Within r2SCAN, tetragonal strontium palladium arsenide (SrPd<sub>2</sub>As<sub>2</sub>) (P4/mmm, No. 123) is found to have a unit cell volume of 101.0 Å³ and a number of formula units Z of 1. trigonal C<sub>5</sub>GeSi<sub>4</sub> (P3m1, No. 156) was studied in GFN1-xTB (tight binding), where its conventional cell volume equals 114.9 Å³, its number of atoms in the cell equals 10 and its volume per atom equals 11.49 Å³. Within r²SCAN+rVV10, tetragonal Sc<sub>4</sub>Mg<sub>3</sub> intermetallic (I4/mmm, No. 139) is found to have a unit cell volume (Z = 2) of 332.1 Å³ and a volume per atom of 23.72 Å³. Within PBEsol, monoclinic PdAu<sub>4</sub>Cu<sub>3</sub>Sn<sub>4</sub> intermetallic (C2/m, No. 12) is found to have a unit cell volume of 434.2 Å³, a number of formula units Z of 2 and a volume per atom of 18.09 Å³. trigonal AlBGaN<sub>3</sub> (P3m1, No. 156) was studied in AM05, where its unit cell volume (Z = 1) equals 55.43 Å³ and its volume per atom equals 9.238 Å³. Within SevenNet-0 (machine-learned potential), tetragonal RuNiAl<sub>2</sub> intermetallic (P4/mmm, No. 123) is found to have a cell volume V of 51.81 Å³ and a number of formula units Z of 1. Within r2SCAN, oxammite ((NH<sub>4</sub>)<sub>2</sub>C<sub>2</sub>O<sub>4</sub>·H<sub>2</sub>O) is found to have a unit-cell volume of 305.9 Å³, a number of atoms in the cell of 38 and a volume per atom of 8.050 Å³. hexagonal Mg<sub>2</sub>PTe<sub>2</sub> (P6<sub>3</sub>/mmc, No. 194) was studied in PBE+D3(BJ), where its conventional cell volume equals 231.3 Å³, its number of formula units Z equals 2 and its volume per atom equals 23.13 Å³.